Computed values

- AlGa4RhY (space group P4/mmm): r²SCAN elastic constant (C11) 185 GPa, elastic constant (C12) 33.3 GPa, elastic constant (C13) 65.7 GPa, elastic constant (C33) 185 GPa, elastic constant (C44) 60.3 GPa, elastic constant (C66) 41.6 GPa
- Pd4Ti2ZrSb4 (space group Pm): r²SCAN elastic constant (C11) 135 GPa, elastic constant (C12) 87.8 GPa, elastic constant (C13) 82.4 GPa, elastic constant (C22) 147 GPa, elastic constant (C23) 98.6 GPa, elastic constant (C33) 206 GPa
- AgRhCa4 (space group C2/c): r²SCAN elastic constant (C46) 2.1 GPa
- GaK3O3 (space group C2/m): r²SCAN elastic constant (C11) 93.0 GPa, elastic constant (C12) 21.1 GPa, elastic constant (C13) 48.5 GPa, elastic constant (C22) 64.8 GPa, elastic constant (C23) 24.4 GPa, elastic constant (C33) 62.7 GPa
- M'-TaEuO4: r²SCAN elastic constant (C11) 294 GPa, elastic constant (C12) 96.2 GPa, elastic constant (C13) 120 GPa, elastic constant (C22) 199 GPa, elastic constant (C23) 91.4 GPa, elastic constant (C33) 297 GPa
- La3ONSe2 (space group C2/m): r²SCAN elastic constant (C44) 43.6 GPa, elastic constant (C55) 15.5 GPa, elastic constant (C66) 37.7 GPa, elastic constant (C15) 15.8 GPa, elastic constant (C25) 15.6 GPa, elastic constant (C35) 27.6 GPa
- ZnNi6Ta (space group P4/mmm): r²SCAN elastic constant (C11) 304 GPa, elastic constant (C12) 172 GPa, elastic constant (C13) 181 GPa, elastic constant (C33) 283 GPa, elastic constant (C44) 142 GPa, elastic constant (C66) 132 GPa
- Sn2FeMg (space group Cmcm): r²SCAN elastic constant (C11) 66.5 GPa, elastic constant (C12) 52.7 GPa, elastic constant (C13) 52.9 GPa, elastic constant (C22) 114 GPa, elastic constant (C23) 35.9 GPa, elastic constant (C33) 121 GPa